Simulation summary

film of Co2MnGe (110) on InGaAs2 (100) [zincblende (110)] by r²SCAN+rVV10 with HSE06 band edges (remark: this method failed a lab check: a barrier's change between two metals on one substrate) => Ec − EF at the interface -0.36 eV, EF − Ev at the interface 0.92 eV
Sr4Sn5GeO16 in Cm by DD-r²SCANH with spin-orbit coupling => computed bandgap 5.09 eV
rock-salt HLi by DFT (r2SCAN) => vibrational frequency with the highest IR intensity 606 cm⁻¹, maximum IR mode intensity 3332 km/mol, total integrated IR intensity 3332 km/mol, highest polar LO phonon frequency 1125 cm⁻¹; vs experimental value: zone-centre LO phonon 140 meV
intermetallic WPd6Ag in P4/mmm by DFT (r2SCAN) => real permittivity ε′ at 633 nm -5.9, imaginary part of the dielectric constant at a wavelength of 633 nm 42
intermetallic Nb2W, film, in (001) orientation,, thickness ≈ 10 Å by hybrid DFT (HSE06) => computed bandgap 0.00 eV
Al2SiO4F2 in Pnma by hybrid DFT (HSE06) => computed lowest direct bandgap 8.08 eV
intermetallic Sr3In8 in Immm by DFT (r2SCAN) => bandwidth of hyperbolic dispersion 0.00 eV, average interband contribution to Im(ε) in the 800–2500 nm range 25
P41212 Ti5Si4(001) on P63/mmc Ru(0001) by r²SCAN+rVV10 => ideal work of separation 4.23 J/m², shortest distance across the interface 2.20 angstrom, work function difference (Ti5Si4 minus Ru) -1.48 eV
intermetallic La8CoAg2 in C2/m by DFT (r2SCAN) => single-crystal elastic constant C46 -2.7 GPa
TaNi2Se2S in P21/m by r²SCAN+rVV10 => single-crystal elastic constant C44 53.4 GPa, single-crystal elastic constant C55 26.8 GPa, single-crystal elastic constant C66 21.2 GPa, single-crystal elastic constant C15 6.9 GPa, single-crystal elastic constant C25 14.1 GPa, single-crystal elastic constant C35 38.5 GPa
Al3CuNiPtZr3 in P-6 by hybrid DFT (HSE06) => elastic constant C33 177.1 GPa, elastic constant C44 101.9 GPa, isotropic Poisson ratio (VRH) 0.300, isotropic aggregate VP 5.634 km s⁻¹, polycrystalline transverse sound velocity 3.012 km s⁻¹, elastic-constant Debye temperature TD 392.1 K
intermetallic Pt4PdAu in P4/mmm by vdW-DF2 => electronic density of states near the Fermi level (within about 0.2 eV) 1.450 states/eV per atom
intermetallic La4Rh3 in I-43d by r²SCAN+rVV10 => crystal density 8.07 g/cc, E_coh 5.62 eV per atom, total DOS at the Fermi energy 0.719 per eV per atom
Fd-3m YNi2(111) on Fddd Ag2SeO4(001) by r²SCAN+rVV10 with HSE06 band edges (remark: this method failed a lab check: a barrier's change between two metals on one substrate) => Ec − EF at the interface -0.13 eV, EF − Ev at the interface 2.16 eV
Y6SnSb5 in C2/m by r²SCAN+rVV10 => ratio of absorption cross-section to particle volume for a small sphere suspended in water at wavelengths of 400 to 700 nm 14 μm²/μm³, ratio of absorption cross-section to particle volume for a small sphere suspended in water at wavelengths of 700 to 1350 nm 8.8 μm²/μm³
FeH4KO14P4 in P-1 by r²SCAN+U+rVV10 => principal component of the electric field gradient at the potassium site -3.45 ×10²¹ V/m², ηQ(K) 0.12, K quadrupolar coupling constant CQ (absolute value) 5.04 MHz, highest ν_NQR(K) 2.52 MHz, principal component of the electric field gradient at the iron site 1.94 ×10²¹ V/m², ηQ(Fe) 0.55